| Crystal | Symmetry | System | Theory | Remark | Result | experiment |
|---|---|---|---|---|---|---|
| PdSe2O5 | C2/c | - | r2SCAN+rVV10 and r2SCAN | - | electron Fröhlich coupling constant 2.66; electron polaron binding energy 138 meV; hole polaron coupling constant (Froehlich alpha) 2.99; polaron binding energy for holes 157 meV | - |
| AlFe8Nb3 | P3m1 | - | DFT (r2SCAN) | - | E_f -0.10 eV atom⁻¹ | - |
| erbium orthoferrite | Pnma | - | hybrid DFT (HSE06) | 4f moments left out | maximum magnitude of the atomic-sphere moment μ(Fe) 3.98 μB | ordered moment 4.6 μB (for Fe, 43 K) |
| Sc3FeAl3Sn2 | P-62m | - | DFT (r2SCAN) | - | log-log slope of magnetic moment versus volume 2.45; bulk modulus 84.2 GPa | - |
| vertical Mo0.75W0.25Te2/ZrSeS heterostructure of monolayers | - | - | r2SCAN+rVV10 with HSE06 band edges | unreliable, as it has next to no gap; this method failed a lab check: barrier for holes | ΔEv (ZrSeS relative to Mo0.75W0.25Te2) -1.118 eV | - |
| O7Tc2Y2 | Fd-3m | - | hybrid DFT (HSE06) | - | computed smallest direct band-gap energy Eg,dir 2.92 eV | - |
| CdAl4P4Se | R3m | at 300 K | DFT (r2SCAN) | - | κ_lat (a axis) 22 W m-1 K-1; lattice thermal conductivity along the b axis 22 W m-1 K-1; c-axis phonon thermal conductivity kph 5.3 W m-1 K-1 | - |
| NaO4I | C2/c | Li substituting for Na, 1 in 4 | PET-OMAD-S (machine-learned potential) | - | ΔE_sub 0.19 eV | - |